* zinc-blende indium monophosphide (F4̄3m), carbon substituting for phosphorus complexed with silicon substituting for indium: HSE06 total magnetic moment in charge state 0 0 Bohr magnetons
* Y3Au4Ge2Si2 (Immm): r2SCAN bandgap calculated with spin–orbit coupling (SOC) 0.00 eV